Calculated properties

Task: estimate the r2SCAN result for Ga3Zn2Mg (Cmmm, #65).
Answer: real dielectric function ε1(633 nm) -39 and dielectric loss factor ε″ at 633 nm wavelength 29

Q: What does r2SCAN give for NbFe2Pt (P4/mmm)?
A: The Nb 4d electron count per atom (filled states) is 4.3, the centre of gravity of the occupied Nb 4d states with respect to the Fermi energy is -3.38 eV, the Fe 3d electron count per atom (filled states) is 6.8, the centre of gravity of the occupied Fe 3d states with respect to the Fermi energy is -2.54 eV, the Pt 5d electron count per atom (filled states) is 8.9 and the centre of gravity of the occupied Pt 5d states with respect to the Fermi energy is -4.57 eV.

Q: What does r2SCAN shifted to the HSE06 gap give for YSc2PuO8 (Cmmm)?
A: The theoretical offset of the absorption onset above the band gap is 0.05 eV, the threshold energy for direct absorption of 10 per micrometer is 3.00 eV, the direct-transition absorption coefficient α(589 nm) is 0.00 per μm and the ideal solar cell efficiency η (thickness L = 0.5 μm, direct absorption) is 8.1 %.

Q: What does HSE06 + SOC give for holes in OsZrSi (Pnma, #62)?
A: The thermoelectric power (TEP) at 600 K with doping of 1e+18 per cubic centimetre is 28 uV/K, the thermoelectric power (TEP) at 600 K with doping of 1e+19 per cubic centimetre is 43 uV/K, the thermoelectric power (TEP) at 600 K with doping of 1e+20 per cubic centimetre is 104 uV/K and the thermoelectric power (TEP) at 600 K with doping of 1e+21 per cubic centimetre is 98 uV/K.